Zn3InGaO6 (R3m), electrons | r2SCAN + spin-orbit coupling | Seebeck coefficient at 300 K (doping 1e+18 per cm³) -302 μV/K | Seebeck coefficient at 300 K (doping 1e+19 per cm³) -128 μV/K | Seebeck coefficient at 300 K (doping 1e+20 per cm³) -34 μV/K
InNbO$_{3}$ (0001) (R$\bar{3}$), outermost layer In, subsurface 3 O, from the bulk band edges | DFT-HSE06 | surface ionization energy 4.5 eV
monoclinic InGaO$_{3}$ | DFT-PBEsol | shear modulus 56 GPa | Young's modulus 149 GPa
CaRu$_{2}$GeP (I4mm) | DFT-r2SCAN | quadrupole coupling size (Ru) 54.1 MHz | highest NQR line (Ru) 16.1 MHz | field gradient Vzz (Ge) 7.93 ×10²¹ V/m² | field gradient's asymmetry (Ge) 0.00 | quadrupole coupling size (Ge) 37.6 MHz | highest NQR line (Ge) 6.27 MHz
NaCl(110)/YScO$_{3}$(001) heterostructure, coincidence cell 3 | r2SCAN+rVV10 with HSE06 band edges | valence offset (film less substrate) -1.31 eV | conduction offset (film less substrate) -0.932 eV
Cu$_{5}$Ge$_{2}$ (Cmcm) | DFT-r2SCAN | width of hyperbolic range 0.00 eV | mean interband ε2 from 800 to 2500 nm 44
CdGa4As4S (R3m) | G0W0 from r2SCAN (with r2SCAN's spin-orbit coupling added) | computed least direct gap by G0W0 with spin-orbit coupling 1.32 eV | computed excess of the least direct gap over the band gap by G0W0 with spin-orbit coupling 0.00 eV
CuGaRhO$_{4}$ (P4$_{1}$22) | DFT-HSE06 | computed least direct gap 1.66 eV
NiPt$_{6}$Au (P4/mmm) | DFT-r2SCAN | plasma frequency 4.75 eV | rms Fermi velocity 3.67 ×10⁵ m/s | resistivity times mean free path 8.87 ×10⁻¹⁶ Ω m² | lowest plasma frequency 4.00 eV | highest plasma frequency 5.08 eV | resistivity times mean free path along best axis 8.07 ×10⁻¹⁶ Ω m²
InGaY$_{4}$Sb$_{6}$ (Cm) | MACE-MPA-0 (machine-learned potential) (remark: without LO-TO splitting) | highest zone-center phonon 170 cm-1
wurtzite BeO (P63mc), -3.6% uniaxial strain along [1-100] | r2SCAN+rVV10 | computed smallest direct gap 8.557 eV [experiment: unstrained BeO (P63mc): band gap = 10.59 eV (ground-state structure, not zinc-blende; at Γ)]
BaCuBi (P6$_{3}$/mmc), electrons as charge carriers | r2SCAN + spin-orbit coupling (remark: The undoped crystal's own electrons and holes change the coefficient by 10 μV/K or more up to 10²⁰ per cm³ at 300 K, up to 10²¹ at 600 K and up to 10²¹ at 900 K, and the second set's often at heavier doping and lower temperature too. Those values hang on the overlap, and on giving electrons and holes the same relaxation time. r2SCAN can close a real gap) | highest power factor over relaxation time (300 K) 11 ×10¹⁰ W/(m K² s) | highest power factor over relaxation time (600 K) 32 ×10¹⁰ W/(m K² s) | highest power factor over relaxation time (900 K) 49 ×10¹⁰ W/(m K² s)
ZnInGa6 (Pmm2) | DFT-r2SCAN | interband ε2 (3 eV) 24 | interband ε2 (5 eV) 3.4
La3AgZn2 (P4/mmm) | DFT-r2SCAN | field gradient Vzz (Ag) -1.31 ×10²¹ V/m² | field gradient's asymmetry (Ag) 0.00 | field gradient Vzz (Zn) 0.71 ×10²¹ V/m² | field gradient's asymmetry (Zn) 0.00 | quadrupole coupling size (Zn) 2.08 MHz | highest NQR line (Zn) 0.624 MHz
antiperovskite Sc$_{3}$InC, valence-band holes | HSE06 + spin-orbit coupling | highest power factor over relaxation time (300 K) 5.7 ×10¹⁰ W/(m K² s) | highest power factor over relaxation time (600 K) 19 ×10¹⁰ W/(m K² s) | highest power factor over relaxation time (900 K) 33 ×10¹⁰ W/(m K² s)
C2/m Ga4GeO8(20-1) on F-43m InSb(111)A | r2SCAN+rVV10 with HSE06 band edges | valence offset (film less substrate) -3.27 eV | conduction offset (film less substrate) 0.89 eV
Ca$_{3}$Lu$_{4}$O$_{9}$ (0001) (R3) | DFT-r2SCAN (remark: may be polar) | surface energy 1.5 J/m2
Sc$_{5}$Ag$_{4}$Cd (P4/mmm) | DFT-PBEsol | volume 20 Å³/atom
hexagonal tungstia (P6/mmm) | DFT-r2SCAN | mean Bader charge (W) 3.24 e | mean Bader charge (O) -1.08 e
alpha-quartz germanium(IV) oxide (P3$_{1}$21), defect pair of Hf at the Ge position and Si at the Ge position | DFT-HSE06 | binding energy (positive if they attract) (Fermi level at the host's own trapped hole's level) 0.03 eV | binding energy (positive if they attract) (Fermi level at mid-gap) 0.08 eV | binding energy (positive if they attract) (Fermi level at the conduction band's bottom) 0.08 eV | binding energy (positive if they attract) (between neutral defects) 0.08 eV
NiS(10$\bar{1}$1)/MgF$_{2}$(100) junction | r2SCAN+rVV10 (remark: this method failed a lab check: work of separation) | work of separation 0.170 J/m²
Hf$_{2}$CoRhSb$_{2}$ (Pm) | DFT-r2SCAN | formation energy -0.9 eV/atom
La$_{2}$RuPt$_{3}$Si$_{4}$ (P$\bar{4}$m2) | DFT-r2SCAN | permittivity at 633 nm (ε1) 1.8 | permittivity at 633 nm (ε2) 16
Sr$_{6}$Pt$_{2}$Au (P$\bar{3}$1m), under biaxial strain of +2.4% in the (0001) plane | DFT-r2SCAN | energy relative to the unstrained cell 6.331 meV/atom | mean in-plane stress, positive in tension 1.054 GPa